Simulation summary

Within r2SCAN, RuGe (space group Pm-3m) is found to have a density of 10.58 g/cm3, an E_hull (compound itself excluded from the hull) of 57 meV atom⁻¹, an E_coh of 5.30 eV atom⁻¹ and a D(E_F) of 0.18 per eV per atom. Ti6SnSb (space group Amm2) was studied in r2SCAN, where its density equals 6.14 g/cm3. Within r2SCAN, a-C10Co69P21 (remark: a learned potential made the glass) is found to have a density of 7.675 g/cm3, an average coordination number of 10.865, an avg. bond length of 2.409 Å and a ΔE_form of -0.031 eV atom⁻¹. Within r2SCAN, V3AlH (space group P42/mnm) is found to have a density of 5.24 g/cm3, an E_hull (compound itself excluded from the hull) of 37 meV atom⁻¹, an E_coh of 4.24 eV atom⁻¹ and a D(E_F) of 0.91 per eV per atom. Within r2SCAN, ZnGa2O2 (space group P21/c) is found to have a density of 5.53 g/cm3, an E_hull (compound itself excluded from the hull) of 114 meV atom⁻¹, an E_coh of 3.87 eV atom⁻¹ and a D(E_F) of 0.07 per eV per atom. CoIr3 (space group I4/mmm) was studied in r2SCAN, where its density equals 19.46 g/cm3, its E_hull (compound itself excluded from the hull) equals 3 meV atom⁻¹, its E_coh equals 6.52 eV atom⁻¹ and its D(E_F) equals 0.73 per eV per atom. Within r2SCAN, full-Heusler Co2ZrSn is found to have a density of 8.87 g/cm3, an E_hull (compound itself excluded from the hull) of -39 meV atom⁻¹, an E_coh of 5.00 eV atom⁻¹ and a D(E_F) of 0.19 per eV per atom. In experiments on Co2ZrSn (Fm-3m), the density is 8.99 g/cm³ (AlCu2Mn type, X-ray density). BaZnTi2N4 (space group P213) was studied in r2SCAN, where its density equals 5.02 g/cm3, its E_hull (compound itself excluded from the hull) equals 27 meV atom⁻¹ and its E_coh equals 5.27 eV atom⁻¹. Within r2SCAN, Li4CaF6 (space group P4/mmm) is found to have a density of 2.82 g/cm3, an E_hull (compound itself excluded from the hull) of 76 meV atom⁻¹ and an E_coh of 4.63 eV atom⁻¹. Within r2SCAN, rutile-type zirconium oxide is found to have a density of 5.302 g/cm3, an avg. NN distance r_NN of 2.105 Å, an a of 4.868 Å, a unit-cell edge length c of 3.257 Å and an average nearest-neighbor distance around Zr (CN = 6) of 2.106 Å. When ZrO2 (phase not stated) is measured, the density is 6.1 g/cm³ (ceramic, approximate value). Within r2SCAN, Cu2ZnSnTe3Se (space group P1) is found to have a density of 5.90 g/cm3, an E_hull (compound itself excluded from the hull) of 36 meV atom⁻¹ and an E_coh of 3.05 eV atom⁻¹. Within r2SCAN, GaAl3O6 (space group Pc) (spin polarisation off) is found to have a density of 4.67 g/cm3 and an E_coh of 6.06 eV atom⁻¹. Bi2O5 (space group C2/c) was studied in r2SCAN+rVV10, where its density equals 8.90 g/cm3, its E_coh equals 3.57 eV atom⁻¹ and its D(E_F) equals 0.036 per eV per atom. non-crystalline Si0.71Mg0.29O1.71 was studied in r2SCAN+rVV10 (remark: a learned potential made the glass), where its density equals 2.52 g/cm3. Zr5Al6C9 (space group R-3m) was studied in r2SCAN, where its density equals 4.98 g/cm3, its E_hull (compound itself excluded from the hull) equals 0 meV atom⁻¹, its E_coh equals 6.58 eV atom⁻¹ and its D(E_F) equals 0.09 per eV per atom. Within r2SCAN+D4, USb2O6 (space group C2/m) is found to have a density of 7.17 g/cm3 and an E_hull (compound itself excluded from the hull) of 9 meV atom⁻¹.